Task: estimate the a study of an altermagnet's splitting in HSE06 (with r2SCAN+U's k-mesh correction) result for Fe2O(AsO4) in #62 (remark: from a coarse k-mesh).
Answer: average altermagnetic splitting ⟨ΔE⟩ from HSE06 0.001 eV